DFT results

According to HSEsol, BaLaAlHfO6 [F-43m] has a volume of the unit cell of 492.0 Å³ and a number of atoms in the cell of 40. According to vdW-DF-cx, GaMg [C2/m, monoclinic] has a unit cell volume (8 atoms) of 157.5 Å³. According to PET-MAD-S 1.6+D3(BJ) (machine-learned potential), S2Se6Sn2TiZr [Cm, monoclinic] has a conventional cell volume of 581.8 Å³, a number of formula units Z of 2 and a volume per atom of 24.24 Å³. At the r2SCANh level, CdMnTe2 [R3m, rhombohedral] shows a conventional cell volume (hexagonal axes) of 402.4 Å³, a number of formula units Z of 3 and a volume per atom of 33.53 Å³. At the rVV10 level, GeO4Sn2Zn [Pm, monoclinic] shows a unit cell volume (Z = 1) of 140.1 Å³. At the LDA level, MgO [P4/mmm] shows a cell volume (2 atoms) of 30.12 Å³. According to LDA, CuHg3 [Pm-3m] has a unit cell volume of 73.17 Å³ and a number of atoms in the cell of 4. According to r2SCAN, BaCu9Ge4 [I4/mcm] has a unit cell volume of 821.5 Å³ and a number of atoms in the cell of 56. According to r2SCAN+rVV10, Cl6RbTc [R-3m, rhombohedral] has a volume of the conventional unit cell (hexagonal axes) of 627.1 Å³, a number of formula units Z of 3 and a volume per atom of 26.13 Å³. According to r2SCAN, Pt3Sb4Zr3 [I-43d, cubic] has a conventional cell volume of 842.8 Å³, a number of atoms in the cell of 40 and a volume per atom of 21.07 Å³. According to MACE-MPA-0 (machine-learned potential), HfSe8Sn3 [R-3m, rhombohedral] has a unit cell volume (hexagonal axes, Z = 3) of 1012 Å³. According to r2SCAN, PaBeAl3C4 [Cm] has a unit cell volume (Z = 2) of 205.0 Å³.